DFT results

We ran r²SCAN on Ta2W3 in P4/mmm and found that its energy above hull is 16 meV/atom, its cohesive energy is 8.06 eV/atom, its states at Fermi level is 0.52 per eV per atom, its unenhanced Sommerfeld coefficient is 6.15 mJ/(mol K²), its density is 18.29 g/cm³ and its formation energy with spin-orbit coupling is -0.099 eV/atom. Experiment gives Ta0.40W0.60 (alloy, A2 (bcc), Im-3m) a Sommerfeld coefficient of 1.63 mJ/(mol K²) (low-temperature calorimetry).
We ran r²SCAN on tetragonal N4 Ta1 Ti4 in I4/m, #87 and found that its energy above hull is 40 meV/atom, its cohesive energy is 6.79 eV/atom, its states at Fermi level is 0.40 per eV per atom, its unenhanced Sommerfeld coefficient is 8.37 mJ/(mol K²), its density is 7.44 g/cm³ and its formation energy with spin-orbit coupling is -1.696 eV/atom.